First-principles data

When the lanthanum iridium phosphide La<sub>2</sub>Ir<sub>5</sub>P<sub>3</sub> [Ibam, #72] is calculated with r²SCAN, the La 5d projected DOS at the Fermi level (states/eV per La atom) is 0.56, the La 4f projected DOS at the Fermi level (states/eV per La atom) is 0.091, the Ir 5d projected DOS at the Fermi level (states/eV per Ir atom) is 0.51 and the P 3p projected DOS at the Fermi level (states/eV per P atom) is 0.34.
We ran r²SCAN on the Ni-Ru-Ga compound Ni<sub>5</sub>RuGa<sub>6</sub> [Cmmm, #65] and found that its Ni 3d projected DOS at the Fermi level (states/eV per Ni atom) is 0.53, its Ru 4d projected DOS at the Fermi level (states/eV per Ru atom) is 0.84, its Ga 4s projected DOS at the Fermi level (states/eV per Ga atom) is 0.038 and its Ga 4p projected DOS at the Fermi level (states/eV per Ga atom) is 0.21.
When the cesium nickel iron chloride CsNiFe<sub>2</sub>Cl<sub>8</sub> [C2/m, #12] is calculated with r2SCAN+U+rVV10, the Ni 3d projected DOS at the Fermi level (states/eV per Ni atom) is 0.031, the Fe 3d projected DOS at the Fermi level (states/eV per Fe atom) is 3.03 and the Cl 3p projected DOS at the Fermi level (states/eV per Cl atom) is 0.22.
When the Mo-Ni-Pt compound MoNiPt<sub>6</sub> [P4/mmm, #123] is calculated with r²SCAN, the Mo 4d projected DOS at the Fermi level (states/eV per Mo atom) is 1.19, the Ni 3d projected DOS at the Fermi level (states/eV per Ni atom) is 1.31 and the Pt 5d projected DOS at the Fermi level (states/eV per Pt atom) is 0.71.
We ran r²SCAN on the Ti-Nb-Cu-Sn compound TiNbCu<sub>2</sub>Sn<sub>4</sub> [P4mm, #99] and found that its Ti 3d projected DOS at the Fermi level (states/eV per Ti atom) is 0.93, its Nb 4d projected DOS at the Fermi level (states/eV per Nb atom) is 0.75, its Cu 3d projected DOS at the Fermi level (states/eV per Cu atom) is 0.056, its Sn 5s projected DOS at the Fermi level (states/eV per Sn atom) is 0.008 and its Sn 5p projected DOS at the Fermi level (states/eV per Sn atom) is 0.11.
We ran r²SCAN on the scandium nickel silicide Sc<sub>3</sub>NiSi<sub>2</sub> [Pnma, #62] and found that its Sc 3d projected DOS at the Fermi level (states/eV per Sc atom) is 0.65, its Ni 3d projected DOS at the Fermi level (states/eV per Ni atom) is 0.29 and its Si 3p projected DOS at the Fermi level (states/eV per Si atom) is 0.19.
We ran r²SCAN on CrMn2As4 [C2/m] and found that its Cr 3d projected DOS at the Fermi level (states/eV per Cr atom) is 0.46, its Mn 3d projected DOS at the Fermi level (states/eV per Mn atom) is 0.19, its As 4s projected DOS at the Fermi level (states/eV per As atom) is 0.024 and its As 4p projected DOS at the Fermi level (states/eV per As atom) is 0.29.
When the Rh-In-Sn compound Rh<sub>3</sub>In<sub>2</sub>Sn<sub>2</sub> [R-3m, #166] is calculated with r²SCAN, the Rh 4d projected DOS at the Fermi level (states/eV per Rh atom) is 0.25, the In 5s projected DOS at the Fermi level (states/eV per In atom) is 0.10, the In 5p projected DOS at the Fermi level (states/eV per In atom) is 0.11, the Sn 5s projected DOS at the Fermi level (states/eV per Sn atom) is 0.11 and the Sn 5p projected DOS at the Fermi level (states/eV per Sn atom) is 0.13.
When the Ni-Rh-Cu compound Ni<sub>6</sub>Rh<sub>5</sub>Cu [Cmmm, #65] is calculated with r²SCAN, the Ni 3d projected DOS at the Fermi level (states/eV per Ni atom) is 0.70, the Rh 4d projected DOS at the Fermi level (states/eV per Rh atom) is 0.82 and the Cu 3d projected DOS at the Fermi level (states/eV per Cu atom) is 0.21.
When CaZrZn [I4/mmm] is calculated with r²SCAN, the Ca 3d projected DOS at the Fermi level (states/eV per Ca atom) is 0.58, the Zr 4d projected DOS at the Fermi level (states/eV per Zr atom) is 1.04 and the Zn 3d projected DOS at the Fermi level (states/eV per Zn atom) is 0.012.
We ran r²SCAN on the scandium niobium indium nitride Sc<sub>4</sub>Nb<sub>2</sub>In<sub>3</sub>N<sub>3</sub> [C2/c, #15] and found that its Sc 3d projected DOS at the Fermi level (states/eV per Sc atom) is 0.29, its Nb 4d projected DOS at the Fermi level (states/eV per Nb atom) is 0.47, its In 5s projected DOS at the Fermi level (states/eV per In atom) is 0.028, its In 5p projected DOS at the Fermi level (states/eV per In atom) is 0.14 and its N 2p projected DOS at the Fermi level (states/eV per N atom) is 0.034.
We ran r2SCAN+rVV10 on the strontium iron silicide SrFeSi [P4/nmm, #129] and found that its Sr 4d projected DOS at the Fermi level (states/eV per Sr atom) is 0.31, its Fe 3d projected DOS at the Fermi level (states/eV per Fe atom) is 0.55 and its Si 3p projected DOS at the Fermi level (states/eV per Si atom) is 0.14.
We ran r²SCAN on La2PdCu3Al4 [P-4m2] and found that its La 5d projected DOS at the Fermi level (states/eV per La atom) is 1.29, its La 4f projected DOS at the Fermi level (states/eV per La atom) is 0.081, its Pd 4d projected DOS at the Fermi level (states/eV per Pd atom) is 0.27, its Cu 3d projected DOS at the Fermi level (states/eV per Cu atom) is 0.14 and its Al 3p projected DOS at the Fermi level (states/eV per Al atom) is 0.71.
We ran r²SCAN on Sr<sub>2</sub>CaPd<sub>6</sub>PtB<sub>2</sub> [R-3m, #166] and found that its Sr 4d projected DOS at the Fermi level (states/eV per Sr atom) is 0.18, its Ca 3d projected DOS at the Fermi level (states/eV per Ca atom) is 0.075, its Pd 4d projected DOS at the Fermi level (states/eV per Pd atom) is 0.082, its Pt 5d projected DOS at the Fermi level (states/eV per Pt atom) is 0.12 and its B 2p projected DOS at the Fermi level (states/eV per B atom) is 0.24.
We ran r²SCAN on the Ba-Ag-Au-Ga compound BaAgAu<sub>2</sub>Ga<sub>2</sub> [P-3m1, #164] and found that its Ba 5d projected DOS at the Fermi level (states/eV per Ba atom) is 0.43, its Ag 4d projected DOS at the Fermi level (states/eV per Ag atom) is 0.054, its Au 5d projected DOS at the Fermi level (states/eV per Au atom) is 0.094, its Ga 4s projected DOS at the Fermi level (states/eV per Ga atom) is 0.067 and its Ga 4p projected DOS at the Fermi level (states/eV per Ga atom) is 0.59.
We ran r²SCAN on the Ca-Pd-Sn compound CaPdSn<sub>4</sub> [Cmmm, #65] and found that its Ca 3d projected DOS at the Fermi level (states/eV per Ca atom) is 0.29, its Pd 4d projected DOS at the Fermi level (states/eV per Pd atom) is 0.16, its Sn 5s projected DOS at the Fermi level (states/eV per Sn atom) is 0.065 and its Sn 5p projected DOS at the Fermi level (states/eV per Sn atom) is 0.36.
We ran r²SCAN on the uranium molybdenum sulfide UMo<sub>6</sub>S<sub>8</sub> [R-3, #148] and found that its U 6d projected DOS at the Fermi level (states/eV per U atom) is 0.094, its U 5f projected DOS at the Fermi level (states/eV per U atom) is 2.51, its Mo 4d projected DOS at the Fermi level (states/eV per Mo atom) is 0.42 and its S 3p projected DOS at the Fermi level (states/eV per S atom) is 0.12.
We ran r²SCAN on the manganese gallium germanide Mn<sub>6</sub>GaGe [P-6m2, #187] and found that its Mn 3d projected DOS at the Fermi level (states/eV per Mn atom) is 0.68, its Ga 4s projected DOS at the Fermi level (states/eV per Ga atom) is 0.019, its Ga 4p projected DOS at the Fermi level (states/eV per Ga atom) is 0.25, its Ge 4s projected DOS at the Fermi level (states/eV per Ge atom) is 0.024 and its Ge 4p projected DOS at the Fermi level (states/eV per Ge atom) is 0.20.
We ran r²SCAN on the La-Mg-In compound LaMg<sub>2</sub>In<sub>2</sub> [P4/nmm, #129] and found that its La 5d projected DOS at the Fermi level (states/eV per La atom) is 0.66, its La 4f projected DOS at the Fermi level (states/eV per La atom) is 0.083, its In 5s projected DOS at the Fermi level (states/eV per In atom) is 0.028 and its In 5p projected DOS at the Fermi level (states/eV per In atom) is 0.43.
We ran r²SCAN on the titanium molybdenum carbide TiMoC<sub>2</sub> [R-3m, #166] and found that its Ti 3d projected DOS at the Fermi level (states/eV per Ti atom) is 0.32, its Mo 4d projected DOS at the Fermi level (states/eV per Mo atom) is 0.59 and its C 2p projected DOS at the Fermi level (states/eV per C atom) is 0.15.
When the Ca-Zn-Al compound Ca<sub>2</sub>Zn<sub>3</sub>Al<sub>5</sub> [Ibam, #72] is calculated with r²SCAN, the Ca 3d projected DOS at the Fermi level (states/eV per Ca atom) is 0.31, the Zn 3d projected DOS at the Fermi level (states/eV per Zn atom) is 0.011 and the Al 3p projected DOS at the Fermi level (states/eV per Al atom) is 0.36.
We ran r²SCAN on the Sc-Ru-Zn compound Sc<sub>2</sub>RuZn [P4/mmm, #123] and found that its Sc 3d projected DOS at the Fermi level (states/eV per Sc atom) is 0.59, its Ru 4d projected DOS at the Fermi level (states/eV per Ru atom) is 0.28 and its Zn 3d projected DOS at the Fermi level (states/eV per Zn atom) is 0.014.
When Sc5AuZn4 [P4/mmm] is calculated with r²SCAN, the Sc 3d projected DOS at the Fermi level (states/eV per Sc atom) is 1.08, the Au 5d projected DOS at the Fermi level (states/eV per Au atom) is 0.076 and the Zn 3d projected DOS at the Fermi level (states/eV per Zn atom) is 0.020.
When the yttrium cobalt germanide YCo<sub>6</sub>Ge<sub>6</sub> [Immm, #71] is calculated with r²SCAN, the Y 4d projected DOS at the Fermi level (states/eV per Y atom) is 0.16, the Co 3d projected DOS at the Fermi level (states/eV per Co atom) is 0.31, the Ge 4s projected DOS at the Fermi level (states/eV per Ge atom) is 0.006 and the Ge 4p projected DOS at the Fermi level (states/eV per Ge atom) is 0.086.